DFT results

We ran DFT (PBE) on hexagonal LiCa2N3 (P6_3/mmc, No. 194) and found that its cell volume (Z = 2) is 165.0 Å³. When orthorhombic CoCuAl2 (Cmme, No. 67) is calculated with DFT (PBE), the unit cell volume is 200.1 Å³, the number of atoms in the cell is 16 and the volume per atom is 12.51 Å³. We ran MACE-MPA-0 (machine-learned potential) on orthorhombic Si3C2Sn (Cmc2_1, No. 36) and found that its unit cell volume is 350.8 Å³, its number of formula units Z is 4 and its volume per atom is 14.62 Å³. We ran Stillinger-Weber (force field) on ZnHg8S3Te6 (P31m) and found that its unit cell volume is 538.8 Å³ and its number of formula units Z is 1.